Q: What does r2SCAN give for intermetallic Co3Ru (I4/mmm, no. 139)?
A: The wavelength (dip in reflectance) is 440 nm and the reflectance (dip in reflectance) is 58 %.

Q: What does r2SCAN give for intermetallic LaHg3 (P6_3/mmc, no. 194)?
A: The wavelength (dip in reflectance) is 490 nm and the reflectance (dip in reflectance) is 42 %.